Simulation summary

[r2SCAN with HSE06 band edges] Ca2PtSnO6 (calcium platinum tin oxide) (space group P21/c, #14), nitrogen substitutional on oxygen, site 4e at 0.14 0.2 0.45: no. of unpaired electrons for defect charge 0 = 1, no. of unpaired electrons for defect charge -1 = 0.00